Crystal  Theory  Remark  Result
tetragonal Sn(100)/cubic Gd2O3(110) stack  r2SCAN+rVV10 with HSE06 band edges  this method failed a lab check: a barrier's change between two metals on one substrate; 4f levels left out  electron barrier 1.75 eV; hole barrier 3.64 eV
cubic TiRu(110)/tetragonal SnO2(110) stack  r2SCAN+rVV10 with HSE06 band edges  this method failed a lab check: a barrier's change between two metals on one substrate  electron barrier -0.501 eV; hole barrier 3.35 eV
AuSn/SiGe(110) metal-semiconductor junction  r2SCAN with HSE06 band edges  this method failed its lab check  electron barrier 0.82 eV; hole barrier 0.22 eV
Mo(110) deposited on CaF2(111)  r2SCAN+rVV10 with HSE06 band edges  -  electron barrier 3.24 eV
cubic TaN(100)/hexagonal BN(0001) stack  r2SCAN+rVV10 with HSE06 band edges  this method failed a lab check: a barrier's change between two metals on one substrate  electron barrier 1.11 eV; hole barrier 4.41 eV
Fm-3m VH2(110) on Ia-3d Y3Al5O12(110)  r2SCAN+rVV10 with HSE06 band edges  this method failed a lab check: a barrier's change between two metals on one substrate  electron barrier 1.82 eV; hole barrier 4.43 eV
Fm-3m Al(100) on Fm-3m MnS(100)  r2SCAN+rVV10 with HSE06 band edges  this method failed a lab check: a barrier's change between two metals on one substrate  electron barrier 1.50 eV; hole barrier 1.32 eV
Ru2Si/GaSb(110) metal-semiconductor junction  r2SCAN with HSE06 band edges  this method failed a lab check: a barrier's change between two contacts on one III–V crystal; this method failed a lab check: a barrier's change between two nitrides or other such compounds on Si or Ge  electron barrier 0.23 eV; hole barrier 0.31 eV